DFT results

Crystal & Space group & System & Theory & RPBE molecular adsorption energy of N$_2$ [eV] \\
\hline
Y$_2$Ni$_2$In & No. 65 & (010) surface plane & RPBE & -0.79 \\